| compound | symmetry | system | method | result |
|---|---|---|---|---|
| BiCuS2 | Pnma | interstitial S, in the growth that favours it most | r²SCAN+rVV10 with HSE06 band edges | formation energy in the +2 charge state with the Fermi level at the valence band maximum 2.87 eV; formation energy in the +1 charge state with the Fermi level at the valence band maximum 2.05 eV; formation energy in the 0 charge state with the Fermi level at the valence band maximum 2.02 eV; formation energy in the -1 charge state with the Fermi level at the valence band maximum 3.54 eV; formation energy in the -2 charge state with the Fermi level at the valence band maximum 4.44 eV |
| Ag₃InSn₂ | Cmcm, No. 63 | (010) surface, 4.3 Å thick layer | r2SCAN | γ_surf 0.65 J/m^2 |